Formula	Symmetry	Method	Electronic DOS at the Fermi energy [per eV per atom]
CaCu3P2	C2/m	r2SCAN	0.17